Simulation summary

RbCrTe2 in R3m | r2SCAN+rVV10 | effective density of states in the valence band at room temperature 6.1e+19 per cm³ | energy separation to the next valence band of the same spin 0.00 eV | energy spacing ΔE between the α- and β-spin valence-band tops 0.16 eV
Ba3 Ir1 Mg1 O6 in R3̄c, #167 | r2SCAN | effective density of states in the valence band at room temperature 8.1e+19 per cm³ | energy separation to the next valence band of the same spin 0.12 eV | energy spacing ΔE between the α- and β-spin valence-band tops 0.21 eV
F6 Ir1 Ni1 in P3̄1c, #163 | r2SCAN+U | effective density of states in the valence band at room temperature 7.6e+20 per cm³ | energy separation to the next valence band of the same spin 0.00 eV | energy spacing ΔE between the α- and β-spin valence-band tops 0.15 eV
Cu1 F6 Fe1 Ni1 in P4₂nm, #102 | r2SCAN+U | effective density of states in the valence band at room temperature 1.1e+21 per cm³ | energy separation to the next valence band of the same spin 0.00 eV | energy spacing ΔE between the α- and β-spin valence-band tops 1.22 eV
manganese metavanadate (MnV₂O₆) in C2/c, #15 | r2SCAN+U | effective density of states in the valence band at room temperature 2e+20 per cm³ | energy separation to the next valence band of the same spin 0.01 eV | energy spacing ΔE between the α- and β-spin valence-band tops 1.59 eV
Cu1 Dy2 Ge4 O12 in P1̄, #2 | r2SCAN | effective density of states in the valence band at room temperature 2e+20 per cm³ | energy separation to the next valence band of the same spin 0.45 eV | energy spacing ΔE between the α- and β-spin valence-band tops 0.21 eV
Cr2 O9 P2 Zn1 in Pnma, #62 | r2SCAN+U | effective density of states in the valence band at room temperature 5.7e+20 per cm³ | energy separation to the next valence band of the same spin 0.00 eV | energy spacing ΔE between the α- and β-spin valence-band tops 1.59 eV